Simulation summary

Task: estimate the ensemble Monte Carlo (on r2SCAN's valleys corrected by HSE06) result for Zn3Al2Se6 in C2, No. 5 (bands: hse06, direction: fastest, kelvin: 300, field: 100, length: 50).
Answer: maximum of the electron velocity–field curve 1.68 10⁷ cm/s, field E at which electron vd reaches 90% of v_max 33 kV/cm, field Ep at the maximum of the electron velocity-field characteristic 44 kV/cm, percentage fall in electron velocity from its maximum on doubling the field 30 %, electron drift velocity under an applied field of 100 kV/cm 1.10 10⁷ cm/s and ensemble-averaged electron energy at a field strength of 100 kV/cm 0.594 eV